DFT results

CaMnSn (space group P4/nmm, tetragonal) by PBEsol (remark: not the ground state) -> volume of the unit cell (6 atoms) 142.7 Å³
YSe<sub>2</sub>F (space group P4/nbm, tetragonal) by r2SCAN+rVV10 -> volume of the unit cell 355.0 Å³, number of atoms in the cell 16
pašavaite (Pd<sub>3</sub>Pb<sub>2</sub>Te<sub>2</sub>) by r2SCAN+rVV10 -> volume of the unit cell 330.7 Å³, number of atoms in the cell 14, volume per atom 23.62 Å³
K2PbBrF6 (space group Fm-3m) by r²SCAN -> volume of the unit cell 899.9 Å³, number of atoms in the cell 40, volume per atom 22.50 Å³